We ran AMSET without the carriers' screening of phonons (r²SCAN's bands fitted to HSE06's, with spin-orbit coupling) on CuGaSnTe4 (space group I-4) (temperature: 600, bands: hse06, carriers: electrons, doping: 19) and found that its n-type Seebeck coefficient S (10¹⁹ cm⁻³, 600 K, AMSET) is -336 μV K⁻¹, its AMSET power factor at 600 K and optimal electron doping is 22.2 μW/(cm K²), its n-type PF_max at 600 K (AMSET, best axis) is 28.2 μW/(cm K²), its AMSET n-type PF_best/PF_worst at 600 K and the optimal doping for the best axis is 2.7 and its zT_max (n-type, 600 K, assumed κ_lat) is 0.77.
When Ca2FeGaO5 (space group Pnma) is calculated with r²SCAN+U, the energy above the hull (EAH) is 0.0 meV atom⁻¹ and the density ρ is 4.28 g cm⁻³.
We ran HSE06 hybrid DFT on a P–F defect pair (P_{C}–F_{C}) in 4H-silicon carbide (space group P63mc) (remark: F_C–P_C(+4) may not be converged) and found that its binding energy (positive means attraction) for Fermi energy at the valence band edge is -1.16 eV.
We ran r2SCAN meta-GGA on MgHgZn2Te4 (space group P3m1) (-2% biaxial strain in the (0001) plane) and found that its lowest zone-centre optic mode frequency (negative when imaginary) is 22.91 cm-1.
When C20H12FeN8Pt (space group P-1) is calculated with r²SCAN+rVV10, the electron effective mass m* is 24.00 m₀.
We ran self-consistent phonons (a learned potential corrected by r²SCAN+rVV10, on DFT's structure as the potential relaxed it when warm) on SnSbSe3 (space group R3m) (temperature: 300) and found that its lowest temperature of dynamical stability from SCPH with an r2SCAN-corrected MLIP is 0.0 K and its anharmonicity measure σ^A at 300 K without zero-point motion (SCPH, r2SCAN-corrected potential) is 0.32.
We ran r2SCAN meta-GGA on Sc6Ni5 (100) (space group Immm) (Sc6Ni5 termination above Sc6Ni5) and found that its WF is 3.5 eV.
When PrNi2 (space group Fd-3m) is calculated with r2SCAN meta-GGA, the interband contribution to ε2 at 3 eV is 18 and the interband contribution to ε2 at 5 eV is 7.1.
We ran r2SCAN meta-GGA on AgTiMoO6 (space group P1) and found that its magnetic moment per atom is 0.0 μB/atom.
When the 121Sb Mössbauer effect in IrSbS (space group Pca21) is calculated with r2SCAN meta-GGA, the δIS (Sb, rel. to InSb) is 0.54 mm/s, the Sb Mössbauer quadrupole coupling constant e²qQ is -17.72 mm/s, the principal EFG component Vzz at the Sb site is 40.4 ×10²¹ V/m² and the quadrupole asymmetry parameter for antimony is 0.06.
We ran r²SCAN+rVV10 on Rb2TaSCl5 (space group I4mm) and found that its valence-band hole effective mass within the ab plane is 3.1 m₀ and its effective hole mass along the crystallographic c axis is 1.1 m₀.
When Zr3Al4C6 (space group R-3m) is calculated with r²SCAN+SOC (remark: The undoped crystal's own electrons and holes change the coefficient by 10 μV/K or more up to 10²¹ per cm³ at 300 K, up to 10²¹ at 600 K and up to 10²¹ at 900 K, and the second set's often at heavier doping and lower temperature too. Those values hang on the overlap, and on giving electrons and holes the same relaxation time. r2SCAN can close a real gap. HSE06 gives these bands no gap), the a-axis Seebeck coefficient αa (undoped, T = 300 K) is 2 μV K⁻¹, the a-axis Seebeck coefficient αa (undoped, T = 900 K) is 4 μV K⁻¹ and the undoped thermopower at 300 K with ∇T along c is 4 μV K⁻¹.
When La3HfSb5 (space group P63/mcm) is calculated with r²SCAN+rVV10, the bulk modulus B is 66 GPa.
When PtNi2Ga (space group I-4m2) is calculated with DFT (PBEsol), the elastic modulus C12 is 183.0 GPa, the elastic modulus C13 is 195.8 GPa, the elastic modulus C33 is 274.9 GPa, the elastic modulus C44 is 90.87 GPa, the maximum local spin moment is 0.070 μ_B and the Poisson's ratio from the Hill-averaged bulk and shear moduli is 0.361.
When Au14GaGe (space group Amm2) is calculated with r2SCAN meta-GGA, the formation energy is 0.0 eV/atom.
When Ag2CO2Br2 (space group C2/m) is calculated with r²SCAN+rVV10, the m*_DOS,h is 5.3 m₀, the effective density of states in the valence band at 300 K is 3.1e+20 per cm³ and the splitting of the top two valence bands is 0.00 eV.
We ran r2SCAN meta-GGA on LaPd2Al8 (space group C2/m) and found that its elastic constant C44 is 76.5 GPa, its elastic constant C55 is 58.3 GPa, its elastic constant C66 is 53.7 GPa, its elastic constant C15 is 4.6 GPa, its elastic constant C25 is -17.6 GPa and its elastic constant C35 is -0.2 GPa.
We ran r2SCAN meta-GGA on elpasolite K2NaScF6 (space group Fm-3m) (remark: has imaginary modes) and found that its most negative phonon frequency is -66 cm-1, its largest phonon frequency in the Brillouin zone is 584 cm-1 and its highest LO phonon frequency at Γ is 584 cm-1.
We ran r²SCAN+rVV10 on C16H10O10Zn2 (space group P-1) and found that its energy above the hull (EAH) is 158 meV atom⁻¹, its atomisation energy per atom is 5.33 eV/atom and its density ρ is 2.25 g cm⁻³.
We ran DD-RSH-CAM on a Sc interstitial (Sc_{i}) in yttrium scandate (space group Ibca) (remark: further charges may be stable) and found that its (-/2-) defect level above the top of the valence band is 6.14 eV, its (-/2-) defect level below the bottom of the conduction band is 0.81 eV, its (2-/3-) defect level above the top of the valence band is 6.47 eV and its (2-/3-) defect level below the bottom of the conduction band is 0.47 eV.
When electron transport in silver phosphate (space group I-42m) is calculated with r²SCAN+SOC (remark: The undoped crystal's own electrons and holes change the coefficient by 10 μV/K or more up to 10¹⁸ per cm³ at 600 K and up to 10¹⁹ at 900 K, and the second set's often at heavier doping and lower temperature too. Those values hang on the gap, and on giving electrons and holes the same relaxation time. r2SCAN usually makes a gap too narrow. HSE06 gives these bands a gap of 1.64 eV), the peak τ-scaled power factor σS²/τ at 300 K is 2.6 ×10¹⁰ W/(m K² s), the peak τ-scaled power factor σS²/τ at 600 K is 7.2 ×10¹⁰ W/(m K² s) and the peak τ-scaled power factor σS²/τ at 900 K is 13 ×10¹⁰ W/(m K² s).
We ran r2SCAN meta-GGA on NbMoPt14 (space group P4/mmm) and found that its real part ε1 of the complex permittivity for 633 nm light is -17 and its imaginary part of the dielectric constant at a wavelength of 633 nm is 36.
We ran r²SCAN with HSE06 band edges on As vacancy in Hg2(AsO4)F (space group C2/c) (remark: further charges may be stable) and found that its zero-phonon line energy E_ZPL for capture of a hole by the defect with charge 0 is 1.54 eV.
We ran r²SCAN+U on TbCrO4 (space group I41/a) and found that its bulk modulus B is 160 GPa.
We ran r²SCAN+rVV10 on a film of Ag (100) on ZnSnSb2 (100) and found that its shortest film–substrate distance is 2.62 Å and its interface dipole Δ is -0.173 eV.
We ran r2SCAN meta-GGA on FeCo2RhN (space group P4/mmm) and found that its saturation magnetisation μ_0M_s is 1.61 T and its spin polarisation P(EF) is -72 %.
We ran HSE06 hybrid DFT on Zr3Ni3Sb4 (space group I-43d) and found that its theoretical minimum vertical gap between the valence and conduction bands is 0.90 eV.
We ran r²SCAN+U shifted to the HSE06 gap on Sr4NiRe2O12 (space group R-3m) and found that its long-wavelength refractive index is 2.30, its ion-clamped dielectric constant is 5.28, its index of refraction at 589 nm is 2.43, its long-wavelength birefringence is 0.023, its birefringence at 589 nm is 0.022 and its Abbe number is 12.
We ran r²SCAN+rVV10 with HSE06 band edges on Se-site S (S_{Se}) in SbSe2 (space group C2/m) (Wyckoff 4i, x = 0.35, y = 0, z = 0.4, growth conditions giving the defect its lowest formation energy) and found that its defect formation energy ΔHD,q (q = 0, EF = EV) is 0.01 eV.
When CaMgAu6 (space group Pmm2) is calculated with r2SCAN meta-GGA, the absorptive part ε2 of the interband dielectric function averaged from 800 to 2500 nm is 44.
We ran r²SCAN+rVV10 on CaLaY2Se4 (space group P2/m) and found that its minimum Y–Se interatomic distance is 2.86 Å, its minimum Ca–Se interatomic distance is 2.94 Å and its minimum La–Se interatomic distance is 3.00 Å.
As measured, Nd2SnS5 (Pbam) has a density of 5.504 g/cm³ (orthorhombic, from X-ray cell). We ran r2SCAN meta-GGA on Nd2SnS5 (space group Pbam) and found that its shear elastic modulus is 38.4 GPa, its E-modulus is 98.5 GPa, its Poisson's ratio is 0.28, its density ρ is 5.32 g cm⁻³, its bulk modulus (K) is 73.3 GPa and its A^U is 0.69.